First-principles data

ZnSnAs<sub>2</sub> (R3m), at a temperature of 300 K by r2SCAN+rVV10 => median free path (heat carriers) 180 nm, median speed (heat carriers) 2.2 km/s, median lifetime (heat carriers) 85 ps
Y<sub>3</sub>WO<sub>6</sub>(BO<sub>3</sub>) (P6<sub>3</sub>), at a temperature of 300 K by r2SCAN => median free path (heat carriers) 18 nm, median speed (heat carriers) 3.0 km/s, median lifetime (heat carriers) 5.3 ps
NiCO3 (R-3c), at 300 K by r2SCAN+U => median free path (heat carriers) 26 nm, median speed (heat carriers) 3.8 km/s, median lifetime (heat carriers) 6.2 ps
InAlCrF6 (C2), at 300 K by r2SCAN+U => median free path (heat carriers) 1.4 nm, median speed (heat carriers) 1.6 km/s, median lifetime (heat carriers) 1.0 ps
Mg<sub>2</sub>BN<sub>2</sub>Cl (Pbca), at a temperature of 300 K by r2SCAN => median free path (heat carriers) 22 nm, median speed (heat carriers) 3.4 km/s, median lifetime (heat carriers) 6.3 ps
Mg3RuO6 (R-3), at 300 K by r2SCAN => median free path (heat carriers) 20 nm, median speed (heat carriers) 3.7 km/s, median lifetime (heat carriers) 4.7 ps
Mg2Ni3O8 (C2/m), at 300 K by r2SCAN+U => median free path (heat carriers) 68 nm, median speed (heat carriers) 4.6 km/s, median lifetime (heat carriers) 13 ps
Mn<sub>2</sub>VO<sub>5</sub> (C2/c), at a temperature of 600 K by r2SCAN+U => median free path (heat carriers) 3.0 nm, median speed (heat carriers) 3.0 km/s, median lifetime (heat carriers) 1.1 ps
fairfieldite (Ca<sub>2</sub>Mn(PO<sub>4</sub>)<sub>2</sub>·2H<sub>2</sub>O), at a temperature of 300 K by r2SCAN+U => median free path (heat carriers) 13 nm, median speed (heat carriers) 3.3 km/s, median lifetime (heat carriers) 3.7 ps
melilite-type Sr<sub>2</sub>MnSi<sub>2</sub>O<sub>7</sub>, at a temperature of 300 K by r2SCAN+U => median free path (heat carriers) 15 nm, median speed (heat carriers) 2.9 km/s, median lifetime (heat carriers) 5.1 ps
BiSe<sub>2</sub> (C2/m), at a temperature of 600 K by r2SCAN+rVV10 => median free path (heat carriers) 11 nm, median speed (heat carriers) 1.5 km/s, median lifetime (heat carriers) 6.6 ps
C40 TaSi<sub>2</sub> (P6<sub>4</sub>22), at a temperature of 600 K by r2SCAN => median free path (heat carriers) 77 nm, median speed (heat carriers) 3.8 km/s, median lifetime (heat carriers) 17 ps
Y<sub>2</sub>CF<sub>2</sub> (P-3m1), at a temperature of 600 K by r2SCAN => median free path (heat carriers) 8.0 nm, median speed (heat carriers) 3.4 km/s, median lifetime (heat carriers) 2.3 ps
ZnSiF<sub>6</sub> (R-3), at a temperature of 300 K by r2SCAN => median free path (heat carriers) 22 nm, median speed (heat carriers) 3.3 km/s, median lifetime (heat carriers) 6.2 ps
MgZrIrIn (F-43m), at 300 K by r2SCAN => median free path (heat carriers) 23 nm, median speed (heat carriers) 2.2 km/s, median lifetime (heat carriers) 9.6 ps
SrLaCoO<sub>4</sub> (Cmcm), at a temperature of 300 K by r2SCAN+U => median free path (heat carriers) 20 nm, median speed (heat carriers) 3.4 km/s, median lifetime (heat carriers) 6.2 ps